[r2SCAN meta-GGA] monoclinic LaAg3Au (P2_1/m): cell volume per atom = 22 Å3/atom
[r2SCAN meta-GGA] Zr3Cu2Zn4 (Cccm): cell volume per atom = 16 Å3/atom
[r2SCAN meta-GGA] cubic NaPd2 (Fd-3m): cell volume per atom = 18 Å3/atom
[r2SCAN meta-GGA] hexagonal Mn3Au (P6_3/mmc): cell volume per atom = 16 Å3/atom